{"compound": "Co₂Ba₂As₂N", "space_group": "P1̄", "method": "r2SCAN", "stiffness matrix element C44 [GPa]": 31.0, "stiffness matrix element C55 [GPa]": 31.8, "stiffness matrix element C66 [GPa]": 32.4, "stiffness matrix element C14 [GPa]": -9.8, "stiffness matrix element C15 [GPa]": 0.6, "stiffness matrix element C16 [GPa]": -8.4}
{"compound": "Au₂Ag₃Pd₃", "space_group": "Pmmm", "method": "r2SCAN", "stiffness matrix element C11 [GPa]": 174, "stiffness matrix element C12 [GPa]": 118, "stiffness matrix element C13 [GPa]": 136, "stiffness matrix element C22 [GPa]": 175, "stiffness matrix element C23 [GPa]": 132, "stiffness matrix element C33 [GPa]": 169}
{"compound": "Pt₇Rh₅", "space_group": "C2/m", "method": "r2SCAN", "stiffness matrix element C11 [GPa]": 338, "stiffness matrix element C12 [GPa]": 190, "stiffness matrix element C13 [GPa]": 195, "stiffness matrix element C22 [GPa]": 338, "stiffness matrix element C23 [GPa]": 197, "stiffness matrix element C33 [GPa]": 343}
{"compound": "Pt₇Sc₄Si₂", "space_group": "Pbam", "method": "r2SCAN", "stiffness matrix element C44 [GPa]": 99.4, "stiffness matrix element C55 [GPa]": 94.6, "stiffness matrix element C66 [GPa]": 87.6}